HSE06 run on Ni4VO4(BO3) [P2/m] finished: V/N = 9.4 Å3/atom
PBEsol run on GeSi2 [P-3m1], +1% biaxial strain in the (0001) plane finished: V/N = 21.1 Å3/atom
r2SCAN+rVV10 run on Cs2AgICl6 [I4/mmm, No. 139] finished: valence-band hole effective mass within the ab plane = 0.29 m₀, effective mass of holes in the c direction = 5.9 m₀
PBEsol run on In3AlP2Sb2 [Cmm2, No. 35] finished: lowest zone-center optical phonon frequency (negative if imaginary) = 44.55 cm^-1, lattice thermal conductivity (κ_xx + κ_yy + κ_zz)/3 at 300 K = 10.82 W m-1 K-1, average lattice thermal conductivity of the isotopically pure crystal at 300 K = 10.89 W m-1 K-1
r2SCAN run on SmAcBe2O5 [C2, No. 5], (001)-oriented surface, another termination finished: specific surface energy = 1.35 J m⁻²
r2SCAN run on Ba3Pd3Ga [C2/m, No. 12] finished: V/N = 29.4 Å3/atom
optB88-vdW run on B20 nickel monosilicide [P2_13, No. 198], Rh_Si, 1/16 substitution (remark: doubtful: it includes the strain energy of another functional's geometry) finished: energy of substitution = -2.11 eV
r2SCAN run on KInSi2O6 [C2/c, No. 15] finished: electron mass in a direction 4° away from the perpendicular to the b–c plane = 0.43 m₀, electron effective mass m_e* along the b direction = 0.44 m₀, effective mass of electrons at an angle of 4° to the crystallographic c axis = 0.52 m₀
PET-OMat-S (machine-learned potential) run on rutile hafnia, biaxially strained by +1% in the (001) plane finished: elastic strain energy = 2.818 meV per atom, average in-plane normal stress (+ tensile, − compressive) = 3.503 GPa
r2SCAN run on AlB2-type zirconium diboride, ε = +2% along [0001], all other strain components zero finished: average distance from each atom to its closest neighbor = 2.077 angstrom, shortest Zr–neighbor distance in the first coordination shell = 2.574 angstrom, distance from zirconium to the furthest atom in its first coordination sphere = 2.574 angstrom
r2SCAN run on rhodium(III) oxide(II), neutral V_Rh, Rh-rich finished: unrelaxed defect formation energy = 3.58 eV, Δμ_tot = 3 μ_B
HSE12s run on Zr2PdAl [P4/mmm, No. 123], (110)-oriented surface, t_film = 6.4 Å finished: density of states N(E) averaged over approximately E_F ± 0.2 eV = 0.626 states/eV per atom
r2SCAN run on La2GeB2O8 [Pbcn] finished: ΔE(VB1–VB2) = 0.00 eV
r2SCAN run on TbMgNi [Cmcm, No. 63] finished: C_abs/V of a small sphere in water (400–700 nm) = 18 μm²/μm³, C_abs/V of a small sphere in water (700–1350 nm) = 4.4 μm²/μm³
r2SCAN run on Sc2Zn3Al3 [Pm, No. 6] finished: interband part of Im ε(ω) at a photon energy of 0.5 eV = 61, interband part of Im ε(ω) at a photon energy of 0.75 eV = 36, interband part of Im ε(ω) at a photon energy of 1 eV = 34, interband part of Im ε(ω) at a photon energy of 1.25 eV = 32, interband part of Im ε(ω) at a photon energy of 1.5 eV = 31, interband part of Im ε(ω) at a photon energy of 2 eV = 23
r2SCAN run on V5RuSi2 [P-4m2], neutral V vacancy (site 2 of 2), 32-atom cell, from the pure elements finished: defect formation enthalpy ΔH_f = 3.12 eV